Calculated properties

Q: What does r2SCAN+rVV10 give for the fcc Cu(111)/bcc Mo(111) interface?
A: The work of interfacial separation is 3.36 J/m^2, the shortest distance across the interface is 2.52 angstrom and the Φ(Cu) − Φ(Mo) is 0.87 eV.

Q: What does HSE06, on the structure from r2SCAN+U give for orthorhombic perovskite CrScO3?
A: The electronic dielectric constant is 4.87.

Task: estimate the r2SCAN meta-GGA result for the La-Sc compound La13Sc3 (No. 38).
Answer: formation energy 0.05 eV per atom

Q: What does r2SCAN meta-GGA give for the (010) surface of Ca3Sn2O7 (Cmc21)?
A: The surface energy is 1.27 J/m^2.

Task: estimate the HSE06 hybrid DFT result for the (01-12) surface plane of gurimite (V2Ba3O8) (O termination above Ba, from the bulk band edges).
Answer: surface electron affinity 1.43 eV

Task: estimate the r2SCAN meta-GGA result for barium platinum oxide (BaPtO2) (No. 63).
Answer: c-axis hole effective mass 0.28 m₀

Task: estimate the r2SCAN shifted to the HSE06 gap result for berthierite (FeSb2S4) (No. 62).
Answer: calculated onset–gap separation (E_onset − E_gap) 0.09 eV, direct absorption onset at α = 10 μm⁻¹ 2.60 eV, optical absorption coefficient for vertical transitions at a wavelength of 589 nm 3.0 per μm and photovoltaic efficiency limit of a 0.5 μm film from direct optical transitions 24.1 %

Q: What does r2SCAN meta-GGA give for thallium chromium oxide (Tl2Cr3O12) (No. 60)?
A: The energy above the convex hull is 15 meV atom⁻¹, the E_coh per atom is 4.32 eV per atom, the mass per unit volume is 5.06 g cm⁻³ and the formation energy per atom including spin-orbit coupling is -1.440 eV per atom.

Q: What does r2SCAN meta-GGA give for ordered BaGa2.5Al1.5 (No. 115)?
A: The CIELAB lightness L* is 82, the a* value is -1, the b* value is -3 and the CIE 1976 a,b chroma is 3.

Q: What does r2SCAN+rVV10 give for Pt2Y6Te3S (No. 12)?
A: The stiffness coefficient c44 is 38.9 GPa, the stiffness coefficient c55 is 38.8 GPa, the stiffness coefficient c66 is 34.9 GPa, the stiffness coefficient c15 is -14.9 GPa, the stiffness coefficient c25 is 14.2 GPa and the stiffness coefficient c35 is -0.9 GPa.

Task: estimate the r2SCAN+rVV10 result for tantalum nickel selenide (Ta2NiSe6) (No. 12).
Answer: reflectivity at 450 nm 34 %, reflectivity at 550 nm 36 %, reflectivity at 633 nm 37 % and reflectivity at 650 nm 36 %

Q: What does r2SCAN's bands fitted to HSE06's (with spin-orbit coupling) give for cesium cadmium tin telluride (Cs2CdSnTe4) (No. 121)?
A: The Eg of the adopted band structure in HSE06 with spin-orbit interaction is 1.32 eV.

Q: What does r2SCAN meta-GGA give for hafnium tantalum aluminum carbide (HfTa2AlC2) (No. 194)?
A: The volume is 13.7 Å³/atom.

Q: What does r2SCAN meta-GGA give for the Sr-Pd-Zn compound SrPdZn11 (No. 12)?
A: The unscreened Drude ħω_p is 5.68 eV, the lowest of the three principal unscreened plasma energies is 4.84 eV, the lowest plasmon energy ħω_pl is 11.83 eV, the plasmonic quality factor −ε1/ε2 at 633 nm is 0.79, the solar absorptance at zero transmittance is 25 % and the light transmittance τv of a 10 nm layer is 21 %.

Q: What does r2SCAN meta-GGA give for Ca2CoOsSi2 (P-4m2)?
A: The formation energy is -0.52 eV per atom.

Q: What does the RPA on formation and cohesion (on r2SCAN's orbitals) give for the Fe-Co-Al compound FeCo2Al8 (No. 71)?
A: The cohesive energy in the random-phase approximation is 3.79 eV per atom.

Q: What does r2SCAN+rVV10 give for the orthorhombic Sb2S3(100)/cubic SrTiO3(100) interface, lattice match 2?
A: The work of interfacial separation is 0.480 J/m^2, the shortest distance across the interface is 2.53 angstrom and the interface dipole potential is -0.00474 eV.

Task: estimate the r2SCAN meta-GGA result for the (110) surface of Ba4Si23 (Pm-3n) (ending in BaSi2 (out of BaSi4) over 2 Si).
Answer: vacuum work function 2.94 eV

Q: What does r2SCAN meta-GGA give for Ca4Sn2S3O5 (Pm) (+1% biaxial strain in the (001) plane, other dimensions held)?
A: The calculated energy gap is 1.18 eV.

Q: What does r2SCAN meta-GGA give for strontium nickel germanide (SrNiGe2) (No. 63)?
A: The average Bader volume of Sr is 18.0 Å3, the average Bader volume of Ni is 15.7 Å3 and the average Bader volume of Ge is 22.6 Å3.

Task: estimate the r2SCAN meta-GGA result for the Mn-Ag-Au-Al compound MnAgAu4Al2 (No. 166).
Answer: average Bader volume of Mn 10.6 Å3, average Bader volume of Ag 15.5 Å3, average Bader volume of Au 22.4 Å3 and average Bader volume of Al 7.8 Å3

Task: estimate the r2SCAN meta-GGA result for pseudolyonsite (V2Cu3O8).
Answer: stiffness coefficient c11 230 GPa, stiffness coefficient c12 109 GPa, stiffness coefficient c13 54.3 GPa, stiffness coefficient c22 216 GPa, stiffness coefficient c23 47.5 GPa and stiffness coefficient c33 59.3 GPa

Q: What does PET-OMat-S (machine-learned potential) give for Ga2InB2As5 (No. 160)?
A: The formation energy is 0.08 eV per atom.

Task: estimate the r2SCAN meta-GGA result for CrZrTaC3 (Imm2).
Answer: volume 11.3 Å³/atom

Q: What does LAK give for Ba2SnZr3O9 (P4/mmm)?
A: The calculated lowest direct band-gap energy E_dir is 3.699 eV.

Q: What does r2SCAN+rVV10 give for indium bromide (InBr3) (No. 12) (at T = 300 K)?
A: The lattice thermal conductivity is 1.5 W/mK, the lattice thermal conductivity without isotope scattering is 1.5 W/mK, the lattice thermal conductivity at a grain size of 100 nm is 1.2 W/mK, the lattice contribution to the thermal diffusivity is 1.1 mm²/s, the constant-volume volumetric heat capacity ρc_v is 1.30 MJ/(m³ K) and the Cv-weighted anharmonic phonon linewidth as % of frequency is 2.9.

Q: What does r2SCAN meta-GGA give for the W-Fe-Ru-Ir compound WFeRuIr (No. 47)?
A: The electric field gradient (EFG) Vzz at tungsten nuclei is 5.10 ×10²¹ V/m², the electric field gradient (EFG) Vzz at iron nuclei is 5.40 ×10²¹ V/m², the asymmetry parameter of the electric field gradient at Fe is 0.40, the electric field gradient (EFG) Vzz at ruthenium nuclei is 4.83 ×10²¹ V/m² and the asymmetry parameter of the electric field gradient at Ru is 0.20.

Q: What does HSE06 hybrid DFT give for the Cr-Al compound Cr3Al (No. 71) (remark: HSE06's gap comes out well under the semilocal one, so its electrons may have settled in another state)?
A: The calculated energy gap is 0.00 eV.

Q: What does r2SCAN meta-GGA give for Pb4Bi (R-3m)?
A: The mass per unit volume is 10.98 g cm⁻³, the energy above the convex hull of competing phases is 55 meV atom⁻¹, the E_coh per atom is 2.65 eV per atom and the electronic DOS g(EF) is 0.53 per eV per atom.

Task: estimate the r2SCAN meta-GGA result for barium molybdenum bismuth oxide (BaMoBiO6) (No. 149) (remark: without LO-TO splitting).
Answer: maximum zone-center phonon frequency (no LO-TO splitting) 702 cm⁻¹

Task: estimate the r2SCAN meta-GGA result for BaGe7P12 (No. 148).
Answer: Raman shift of the strongest line 243 cm⁻¹, percentage of the total Raman spectral area in the strongest line 31, absolute Raman efficiency of the dominant peak 8500 ×10⁻⁹ per cm per sr, Raman efficiency summed over all modes 28000 ×10⁻⁹ per cm per sr and average electronic contribution to the dielectric constant 11.35

Q: What does r2SCAN+rVV10 with HSE06 band edges give for Fe on Sr's site in Sr4As2O (I4/mmm) (site 4c at 0 0.5 0, in the growth that favours it most)?
A: The formation energy at the VBM for charge state +1 is 1.14 eV, the formation energy at the VBM for charge state 0 is 1.51 eV, the formation energy at the VBM for charge state -1 is 3.21 eV and the formation energy at the VBM for charge state -2 is 5.69 eV.